DFT results

Task: estimate the r²SCAN+rVV10 result for BiSrK (No. 62).
Answer: hole mass (along a) 1.3 m_e, hole mass (along b) 3.7 m_e and hole mass (along c) 4.3 m_e

Q: What does r²SCAN give for TiTa₂C₃ (No. 139)?
A: The elastic constant C33 is 635.5 GPa, the elastic constant C44 is 201.1 GPa, the Poisson's ratio (Hill average) is 0.208, the longitudinal speed of sound in a polycrystal is 7.358 km/s, the transverse speed of sound in a polycrystal is 4.468 km/s and the elastic Debye temperature is 663.7 K.

Q: What does r²SCANh give for NbSbO4 (Pc)?
A: The computed band gap is 2.73 eV.
Experiment gives NbSbO4 (Pna21) a band gap of 3.1 eV (powder).

Q: What does r²SCAN give for epsilon carbide (Fe₃C)?
A: The largest atomic moment is 2.31 μB, the magnetisation is 2.00 T, the size of the spin polarisation at Fermi level is 45 % and the lead of parallel spins over the best other order is 27 meV per magnetic atom.
When Fe3C (Pnma) is measured, the saturation magnetisation is 1.24 T (293 K).

Q: What does r²SCAN give for the (001) facet of Y₂GeO₅ (No. 15) (Y-terminated, with O beneath)?
A: The filled surface states above valence top is 0.15 eV, the empty surface states below conduction bottom is 0.12 eV and the tensile surface stress averaged over directions is -0.2 N/m.

Q: What does r²SCAN give for CrVS3 (R-3)?
A: The largest atomic moment is 2.81 μB, the magnetisation is 0.27 T and the lead of parallel spins over the best other order is -36 meV per magnetic atom.

Q: What does r²SCAN give for the (112) facet of Ag₆SiO₈S (No. 141)?
A: The surface energy is 0.57 J/m².

Q: What does HSE06 give for a vacant potassium site in Sc₂KF₇ (No. 65) (remark: further charges may be stable)?
A: The transition level above valence band (0/-1) is 1.16 eV and the transition level below conduction band (0/-1) is 7.19 eV.

Q: What does r²SCAN give for Np₂RhLi₃Se₆ (No. 12)?
A: The other spins edge below the valence band top is 1.07 eV and the other spins edge above the conduction band bottom is 0.16 eV.

Q: What does r²SCAN and HSE06 give for Ba3YRu2O9 (P63/mmc)?
A: The electronic permittivity is 5.55, the ionic permittivity is 18.7, the refractive index is 2.36, the birefringence is 0.500, the reflectance below the gap is 0.163 and the electronic polarisability is 31.5 Å³ per formula unit.

Q: What does r²SCAN give for RhNi₃La₄ (No. 25) (remark: metallic, and in good metals electrons carry most of the heat)?
A: The bulk over shear modulus is 4.41, the longitudinal sound speed is 3.24 km/s, the transverse sound speed is 1.35 km/s, the mean sound speed is 1.53 km/s, the Debye temperature is 160 K and the minimum lattice thermal conductivity is 0.41 W/(m K).

Q: What does HSE06 give for YTiRuO6 (C2/m)?
A: The computed least direct gap is 2.76 eV, the computed band gap with spin-orbit coupling is 2.71 eV, the density is 5.10 g/cm³ and the energy above competing phases is 1 meV/atom.

Q: What does r²SCAN give for PdNiSc₃ (No. 11)?
A: The volume is 19.0 Å³ per atom.

Task: estimate the GGA-PBEsol result for Ni₄CoMn₃ (No. 123) (+3% biaxial strain in (001), no Poisson relaxation).
Answer: mean distance to the nearest neighbour 2.495 Å, shortest distance from Co to its first shell of neighbours 2.491 Å and longest distance from Co to its first shell of neighbours 2.497 Å

Task: estimate the GGA-PBEsol result for In2Al2NAs3 (Amm2).
Answer: density of states within about 0.2 eV of the Fermi level 0.125 states/eV per atom

Task: estimate the r²SCANh result for Mg3Sb2 (P-3m1) (on the r2SCAN+rVV10 structure).
Answer: computed band gap 0.94 eV
Experimentally, Mg3Sb2 (P-3m1) has a band gap of 0.82 eV (hexagonal).

Task: estimate the optB88-vdW result for a bismuth atom occupying a selenium lattice site (site 7 of 7) in Zn₄Mg₃Se₇ (No. 160) (sublattice concentration 1/21) (remark: doubtful: it includes the strain energy of another functional's geometry).
Answer: substitution energy 4.03 eV

Task: estimate the HSE06 result for antisite tantalum on the copper sublattice in sulvanite-type TaCu₃Te₄.
Answer: transition level above valence band (+1/0) 0.63 eV, transition level below conduction band (+1/0) 1.09 eV, transition level above valence band (0/-1) 1.46 eV and transition level below conduction band (0/-1) 0.26 eV

Task: estimate the r²SCAN result for Zn₈Ni₄Ca (No. 139).
Answer: states at the Fermi level 0.42 per eV per atom

Task: estimate the r²SCAN result for YbCu4Ga8 (I4/mmm).
Answer: plasma frequency 5.25 eV, rms Fermi velocity 7.72 ×10⁵ m/s, resistivity times mean free path 14.7 ×10⁻¹⁶ Ω m², lowest plasma frequency 5.19 eV, highest plasma frequency 5.38 eV and resistivity times mean free path along best axis 13.8 ×10⁻¹⁶ Ω m²

Q: What does HSE06 give for Nb₂Cd₂O₇ (No. 46)?
A: The computed band gap is 3.56 eV.

Q: What does HSE06+SOC give for MgCu₂SiTeSe₃ (No. 8)?
A: The undoped conductivity over relaxation time (900 K) is 0.00012 ×10¹⁸ per Ω m s.

Task: estimate the HSE06 result for Pt₃MgO₈ (No. 166).
Answer: computed band gap 0.00 eV

Task: estimate the r²SCAN result for LaAl3(BO3)4 (R32) (at 600 K).
Answer: lattice thermal conductivity 4.9 W/(m K), isotopically pure lattice thermal conductivity 4.9 W/(m K), lattice thermal conductivity in 100 nm grains 4.4 W/(m K), lattice thermal diffusivity 1.3 mm²/s, isochoric heat capacity 3.70 MJ/(m³ K) and heat capacity weighted anharmonic linewidth percent of frequency 2.4